DFT-r2SCAN predicts that Hf2Pd2Cu2InAl in P-4m2 has a volume-specific absorption cross-section σ$_{abs}$/V of a small sphere in H₂O (400–700 nm) of 17 μm²/μm³ and a volume-specific absorption cross-section σ$_{abs}$/V of a small sphere in H₂O (700–1350 nm) of 5.1 μm²/μm³. r²SCAN with HSE06 band edges gives a F-for-O substitution in beta-tin tetraborate (on the 2a site, fractional coordinates 0, 0.77, 0.34) an ε(+1/0) − E$_v$ of 4.15 eV and an E$_c$ − ε(+1/0) of 0.64 eV. DFT-r2SCAN gives W$_5$Ta$_3$ in Im$\bar{3}$m, cubic an elastic shear modulus of 103 GPa, a tensile modulus of 274 GPa, a Poisson's ratio ν of 0.33, a density ρ of 18.4 g cm⁻³, a K of 276 GPa and a universal anisotropy index A^U of 0.14. DFT-r2SCAN predicts that Mg2CuAu5 in Pbam has a Cu quadrupolar coupling constant C$_Q$ (absolute value) of 8.78 MHz and a Cu NQR frequency ν$_{NQR}$ (highest line) of 4.43 MHz. DFT (LDA) gives As4Se3Te3 in Cm (-2% biaxial strain in the (100) plane) a calculated direct band gap of 0.459 eV. RS-DDH predicts that SbNO in P3$_2$, trigonal has a calculated direct band gap of 2.964 eV. DFT-r2SCAN predicts that Sr8Ag3Au2 in Cmmm has a real part of the dielectric constant at a wavelength of 633 nm of -9.0 and an imaginary relative permittivity (2nk) at 633 nm of 6.6. DFT-PBEsol predicts that ZnCuLa$_2$Si$_2$ in P$\bar{6}$m2, hexagonal has a bulk modulus K of 85 GPa. DFT-HSE06 predicts that CsGeSe$_2$ in C2/m, monoclinic has a calculated electronic band gap of 2.14 eV. DFT-r2SCAN gives a F-for-O substitution in amorphous SiO$_2$ (averaged over sites, E$_F$ = E$_{VBM}$, relative to F$_2$ and O$_2$ molecules) (remark: the same calculation in HSE06 failed its lab check; a learned potential made the glass) a defect formation energy (q = +1) of -1.48 eV, a defect formation energy (q = 0) of 2.32 eV and a defect formation energy (q = -1) of 6.58 eV. DFT-r2SCAN predicts that MoTiNb$_2$ in C2/m, monoclinic has an average distance from the Ti site to its 8 nearest neighbors of 2.806 Å. DFT-r2SCAN predicts that Zn$_4$LaSr in Imm2, orthorhombic (remark: metallic, and in good metals electrons carry most of the heat) has a Pugh's ratio B/G of 2.76, a longitudinal sound velocity v$_L$ of 3.25 km/s, a sound velocity v$_T$ (shear mode) of 1.60 km/s, a v$_m$ of 1.80 km/s, a Debye temperature of 189 K and a minimum lattice thermal conductivity of 0.45 W/(m K). r²SCAN with hybrid band edges gives an a-Al$_{0.9}$Hf$_{0.1}$O$_{1.33}$N$_{0.15}$ gate dielectric on GaN (remark: a learned potential made the glass) a hole barrier height of 1.112 eV. DFT-r2SCAN predicts that AuAlBa$_2$ in P3m1, trigonal (in the unit cell of Ba$_2$MgAu) has a near-Fermi-level density of states (DOS, window half-width ≈ 0.2 eV) of 1.159 states/eV per atom, a ⟨v$_F$⟩ of 2.611 10⁵ m/s, a polarization-averaged intraband plasma energy of 2.443 eV, an unscreened plasma energy in the basal plane of 2.511 eV, a c-axis Drude plasma frequency of 2.302 eV and a bulk resistivity × MFP, directional mean of 26.86 10⁻¹⁶ Ω m². DFT-HSE06 gives a pair made of a Sc-for-Ga substitution and a C-for-N substitution in wurtzite gallium(III) nitride a net magnetic moment of the defect with charge 0 of 1 μB and a net magnetic moment of the defect with charge -1 of 0 μB. r²SCAN + spin-orbit coupling predicts that NbCu$_3$Te$_3$S in R3m, rhombohedral (remark: The undoped crystal's own electrons and holes change the coefficient by 10 μV/K or more up to 10¹⁸ per cm³ at 900 K, and the second set's often at heavier doping and lower temperature too. Those values hang on the gap, and on giving electrons and holes the same relaxation time. r2SCAN usually makes a gap too narrow. HSE06 gives these bands a gap of 1.39 eV) has a Seebeck coefficient S (undoped, DOS scattering, 600 K) of 785 μV K⁻¹ and a Seebeck coefficient S (undoped, DOS scattering, 900 K) of 520 μV K⁻¹. DFT-r2SCAN gives NbBaO$_2$N in P4mm, tetragonal (remark: signs depend on the cell's orientation) a second-order non-linear optical coefficient d31 of 15.2 pm/V and a second-order non-linear optical coefficient d33 of 13.6 pm/V. r²SCAN+rVV10 predicts that the Bi$_7$TlO$_8$Cl$_8$(110) surface in P4mm, tetragonal has a surface energy per unit area of 1.01 J m⁻². G₀W₀@r²SCAN (with r²SCAN's spin-orbit coupling added) predicts that Sn$_2$Cs$_4$Br$_3$Cl$_9$ in Amm2, orthorhombic has a calculated E$_g$^dir (G0W0+SOC) of 4.83 eV and a lowest direct bandgap relative to the fundamental bandgap (one-shot GW with spin-orbit interaction) of 0.00 eV. DFT-PBEsol gives Li$_4$H$_{16}$As$_3$PC$_4$O$_{12}$ in P1, triclinic (remark: doubtful: it includes the strain energy of another functional's geometry) a ΔH$_f$ of -1.00 eV atom⁻¹. DFT-r2SCAN predicts that La2IrGa7 in P-4m2 has a plasma energy ħω_p of 3.20 eV, a root-mean-square Fermi velocity of 4.42 ×10⁵ m/s, a resistivity–mean free path product (ρλ) of 23.0 ×10⁻¹⁶ Ω m², a minimum plasma frequency of 2.24 eV, a largest principal plasma frequency of 3.59 eV and an electrical resistivity times electron mean free path (ρ·λ) for transport along the best axis of 18.6 ×10⁻¹⁶ Ω m². HSE03 gives CsSn4Bi3 in P4/mmm a wavenumber of the lowest-lying optical phonon at the Brillouin zone centre (negative if imaginary) of 25.18 cm^-1. DFT-r2SCAN predicts that GaAuNi in C2/m, monoclinic has an ε$_2$ at 3 eV excluding the intraband (Drude) term of 15 and an ε$_2$ at 5 eV excluding the intraband (Drude) term of 6.5. r²SCAN+rVV10 gives Ca$_2$Ra$_2$P$_2$O in I4/mmm, tetragonal an energy above the hull (EAH) of 0.0 meV per atom, an E$_{coh}$ of 4.37 eV atom⁻¹, a density ρ of 5.44 g cm⁻³ and a formation energy with SOC of -1.845 eV atom⁻¹. DD-RSH-CAM gives InAl5P2As4 in P1 a calculated maximum gap around the Fermi energy of 2.415 eV and a calculated energy gap between occupied and unoccupied states of 2.415 eV. DFT-HSE06 gives ScPbKCl$_6$ in P$\bar{3}$1c, trigonal a calculated minimum direct band gap of 5.06 eV, a calculated band gap with SOC of 4.64 eV and a calculated minimum direct band gap with spin-orbit coupling of 4.65 eV. r²SCAN + spin-orbit coupling predicts that hole carriers in CuPt-ordered Ga$_2$AsP has a 300 K Seebeck coefficient when doped to 1e+18 carriers per cubic centimeter of 393 μV K⁻¹, a 300 K Seebeck coefficient when doped to 1e+19 carriers per cubic centimeter of 220 μV K⁻¹, a 300 K Seebeck coefficient when doped to 1e+20 carriers per cubic centimeter of 104 μV K⁻¹ and a 300 K Seebeck coefficient when doped to 1e+21 carriers per cubic centimeter of 40 μV K⁻¹. HSE06 + spin-orbit coupling gives hole carriers in Mg$_2$OSe in Pmmn, orthorhombic a largest ratio of power factor to scattering time at 300 K of 23 ×10¹⁰ W/(m K² s), a largest ratio of power factor to scattering time at 600 K of 42 ×10¹⁰ W/(m K² s) and a largest ratio of power factor to scattering time at 900 K of 54 ×10¹⁰ W/(m K² s). r²SCAN+rVV10 gives Rh(111) on GeO$_2$(0001) (quartz type) (remark: this method failed a lab check: a work of adhesion's change between two substrates) a work of separation of 0.49 J m⁻², a work of adhesion (capped at twice the metal surface energy) of 0.49 J m⁻² and a contact angle (CA) of 145 deg. optB86b-vdW predicts that Sn$_2$Te in Cmcm, orthorhombic has a density ρ of 5.56 g cm⁻³, a ΔE vs. competing phases of 185 meV per atom and an electronic density of states at the Fermi level N(E$_F$) of 0.16 per eV per atom. DFT-r2SCAN gives Th in Fm-3m a volume-specific absorption cross-section σ$_{abs}$/V of a small sphere in H₂O (400–700 nm) of 6.2 μm²/μm³ and a volume-specific absorption cross-section σ$_{abs}$/V of a small sphere in H₂O (700–1350 nm) of 2.1 μm²/μm³. DFT-HSE06 gives ramsdellite-type titania (under uniaxial strain of +2.4% in the [001] direction) a calculated electronic band gap of 4.14 eV. In the lab, unstrained TiO2 (phase not stated) shows a band gap of 3.0 eV (bulk).